DFT results

| Formula | Symmetry | System | Functional | tin isomer shift referenced to SnO₂ or CaSnO₃ [mm/s] | Sn Mössbauer ΔEQ [mm/s] | Principal component of the electric field gradient at the tin site [×10²¹ V/m²] | EFG asymmetry parameter η at the Sn site |
|---|---|---|---|---|---|---|---|
| tetragonal SnGaPt₅ | P4/mmm, #123 | Mössbauer hyperfine parameters of 119Sn | DFT (r2SCAN) | 1.25 | 0.09 | -1.09 | 0.00 |
| PdSnSe2 | Pmn21 | 119Sn Mössbauer spectrum | DFT (r2SCAN) | 2.36 | -0.62 | 7.44 | 0.18 |